Computed values

Crystal; Space group; Case; Method; Remark; Result
2H-SiC; #186; (11-20) biaxial strain, ε = -0.8%; MEAM (force field); -; "E(ε) − E(0) 2.182 meV/atom; average in-plane stress (tensile positive) -4.250 GPa"
tetragonal Si2GeSn; #115; (110) biaxial strain, ε = -1%; DFT-LDA; -; "E(ε) − E(0) 1.929 meV/atom; average in-plane stress (tensile positive) -1.317 GPa"
rhombohedral AlBP2; #160; [11-20] axis strained uniaxially by +1%; DFT-LDA; -; "E(ε) − E(0) 0.891 meV/atom; uniaxial stress σ (positive in tension) 1.808 GPa"
hexagonal ZnS; -; (0001) biaxial strain, ε = +0.75%; DFT-LDA; -; "E(ε) − E(0) 1.117 meV/atom; average in-plane stress (tensile positive) 1.256 GPa"
cubic BaF2; Fm-3m; -2% biaxial strain in the (111) plane; GGA-PBEsol; -; "E(ε) − E(0) 5.374 meV/atom; average in-plane stress (tensile positive) -2.098 GPa"
trigonal BeZnS2; #156; (0001) biaxial strain, ε = -1.5%; PET-MAD-S 1.6 (machine-learned potential); -; "E(ε) − E(0) 4.469 meV/atom; average in-plane stress (tensile positive) -2.879 GPa"
φ-AgIn2; #140; (001) biaxial strain, ε = +0.5%; GGA-PBEsol; doubtful; E(ε) − E(0) 0.509 meV/atom
sphalerite-type CdSe; -; (001) biaxial strain, ε = +2.4%; PET-MAD-S 1.6 (machine-learned potential); -; "E(ε) − E(0) 4.360 meV/atom; average in-plane stress (tensile positive) 0.984 GPa"
NaCl-type LaSb; -; (001) biaxial strain, ε = -2%; PET-OMat-S (machine-learned potential); -; "E(ε) − E(0) 12.39 meV/atom; average in-plane stress (tensile positive) -3.006 GPa"
Al2TaNbO8; Cm; -2% biaxial strain in the (001) plane; PET-MAD-S 1.6+D3(BJ) (machine-learned potential); -; "E(ε) − E(0) 9.181 meV/atom; average in-plane stress (tensile positive) -6.152 GPa"
trigonal PtSeTe; #156; +2.4% strain along [11-20], no Poisson relaxation; MACE-MPA-0 (machine-learned potential); doubtful: it relaxed to a cell whose proportions differ from the given one's by over 8%; "E(ε) − E(0) 6.082 meV/atom; uniaxial stress σ (positive in tension) 3.334 GPa"
orthorhombic TaW3Mo2; #38; under +2.25% shear between [100] and [001]; PET-OMat-S (machine-learned potential); -; "E(ε) − E(0) 2.560 meV/atom; stress in shear 2.259 GPa"
MgO; -; (111) biaxial strain, ε = +1%; GGA-PBEsol; -; "E(ε) − E(0) 2.052 meV/atom; average in-plane stress (tensile positive) 3.805 GPa"
Nb; -; -3% strain along [110], no Poisson relaxation; PET-OMAD-S (machine-learned potential); -; "E(ε) − E(0) 9.203 meV/atom; uniaxial stress σ (positive in tension) -5.735 GPa"
tetragonal B2NP; #115; +4.5% strain along [001], no Poisson relaxation; GGA-PBE; -; "E(ε) − E(0) 26.26 meV/atom; uniaxial stress σ (positive in tension) 20.93 GPa"
2H-Si; -; under +0.75% shear between [1-100] and [11-20]; RPBE; -; "E(ε) − E(0) 0.241 meV/atom; stress in shear 0.496 GPa"
CuAu-ordered GaAlAs2; -; (110) in-plane biaxial strain of +2.4%, no out-of-plane cell relaxation; GFN1-xTB (tight binding); -; "E(ε) − E(0) 10.15 meV/atom; average in-plane stress (tensile positive) 2.736 GPa"
wurtzite SiGe; P63mc; +2.4% biaxial strain in the (0001) plane; DFT-LDA; -; "E(ε) − E(0) 15.23 meV/atom; average in-plane stress (tensile positive) 4.725 GPa"
rhombohedral InGaN2; #160; [0001] axis strained uniaxially by +3%; MACE-MPA-0 (machine-learned potential); -; "E(ε) − E(0) 9.290 meV/atom; uniaxial stress σ (positive in tension) 7.311 GPa"
zinc-blende GaAs; F-43m; -4.5% biaxial strain in the (001) plane; MS2; -; "E(ε) − E(0) 37.65 meV/atom; average in-plane stress (tensile positive) -7.030 GPa"
fluorite-type PtGa2; -; (110) biaxial strain, ε = +1%; DFT-LDA; doubtful; E(ε) − E(0) 1.185 meV/atom
orthorhombic Cd3HgS2Se2; #25; (100) in-plane biaxial strain of +1.5%, no out-of-plane cell relaxation; Stillinger-Weber (force field); -; "E(ε) − E(0) 5.134 meV/atom; average in-plane stress (tensile positive) 2.010 GPa"
trigonal TiCoNi2Al2; #156; (0001) biaxial strain, ε = +2%; MACE-MPA-0 (machine-learned potential); -; "E(ε) − E(0) 9.942 meV/atom; average in-plane stress (tensile positive) 6.229 GPa"
rhombohedral CdZnO2; #160; (10-10) in-plane biaxial strain of +3%, no out-of-plane cell relaxation; GGA-PBE; -; "E(ε) − E(0) 18.76 meV/atom; average in-plane stress (tensile positive) 6.496 GPa"
PbTiO3; P4mm; +1.5% biaxial strain in the (001) plane; GGA-PBE; doubtful: it relaxed to a cell whose proportions differ from the given one's by over 8%; "E(ε) − E(0) 2.976 meV/atom; average in-plane stress (tensile positive) 2.197 GPa"
body-centered tetragonal In; -; [100] axis strained uniaxially by -2.4%; MACE-MPA-0 (machine-learned potential); doubtful; "E(ε) − E(0) 0.456 meV/atom; uniaxial stress σ (positive in tension) -0.245 GPa"
cristobalite-type BAsO4; -; (001) biaxial strain, ε = +1%; PBE+D3(BJ); -; "E(ε) − E(0) 0.301 meV/atom; average in-plane stress (tensile positive) 0.636 GPa"
hexagonal LiNbO2; #194; (0001) biaxial strain, ε = -1.5%; PET-MAD-S 1.6 (machine-learned potential); -; "E(ε) − E(0) 6.291 meV/atom; average in-plane stress (tensile positive) -7.229 GPa"
hexagonal graphite (C); -; (0001) biaxial strain, ε = +2.4%; PBE+D2; -; "E(ε) − E(0) 36.49 meV/atom; average in-plane stress (tensile positive) 26.91 GPa"
tetragonal CsBr2F; #123; (001) biaxial strain, ε = +2%; AM05; -; "E(ε) − E(0) 2.257 meV/atom; average in-plane stress (tensile positive) 0.498 GPa"
BaAlGeH; P3m1; +1% biaxial strain in the (0001) plane; r2SCAN meta-GGA; -; "E(ε) − E(0) 1.696 meV/atom; average in-plane stress (tensile positive) 1.363 GPa"
Cs3RbCl4; Cmmm; -1% biaxial strain in the (001) plane; PET-OMat-S (machine-learned potential); -; "E(ε) − E(0) 0.857 meV/atom; average in-plane stress (tensile positive) -0.387 GPa"